Calculated properties

## potassium thallium plutonium bromide (KTlPu2Br8) (space group P2/m)
r²SCAN+rVV10 results
Pu spin moment magnitude (with SOC): 4.61 Bohr magnetons

## intermetallic NiRuPt2 (space group Pmmm)
r²SCAN results
Ni spin moment magnitude (with SOC): 0.80 Bohr magnetons
Ru spin moment magnitude (with SOC): 0.92 Bohr magnetons

## intermetallic Hf2CrPd9 (space group P4/mmm)
r²SCAN results
Cr spin moment magnitude (with SOC): 3.52 Bohr magnetons

## PaH2Te (space group Pmmn)
r²SCAN results
Pa spin moment magnitude (with SOC): 0.66 Bohr magnetons
total ms (with SOC): 0.97 μB per formula unit

## ordered Cs1.5Rb0.5MnI4 (space group P-3m1)
r²SCAN+U+rVV10 results
Mn spin moment magnitude (with SOC): 4.47 Bohr magnetons

## Na2PuO2Cl4 (space group C2/m)
r²SCAN results
Pu spin moment magnitude (with SOC): 1.50 Bohr magnetons
total ms (with SOC): 1.89 μB per formula unit

## Re2NS2Cl11 (space group C2/c)
r²SCAN+rVV10 results
Re spin moment magnitude (with SOC): 1.27 Bohr magnetons

## WAmFeNaO6 (space group P2_1)
r²SCAN+U results
Fe spin moment magnitude (with SOC): 3.43 Bohr magnetons
Am spin moment magnitude (with SOC): 5.23 Bohr magnetons
total ms (with SOC): 1.84 μB per formula unit